First-principles data

compound, symmetry, functional, result
SnSi3, P-3m1, GFN1-xTB (tight binding), unit cell volume 193.0 Å³; number of atoms in the cell 8; volume per atom 24.12 Å³
CsNaTlBi, R3m, PET-OMat-S (machine-learned potential), "unit cell volume (hexagonal axes, Z = 3) 528.9 Å³"
tetragonal BaZn2As2, -, PBE, unit cell volume 234.6 Å³; number of atoms in the cell 10
PtS, P42/mmc, HSEsol, unit cell volume (4 atoms) 72.76 Å³; volume per atom 18.19 Å³